Computed values

Crystal, Symmetry, System, Theory, Substitutional energy [eV]
ilmenite CdO3Sn, R-3, "Zn replacing Cd (Zn(Cd)), 1 in 8", PET-OMat-S (machine-learned potential), -0.2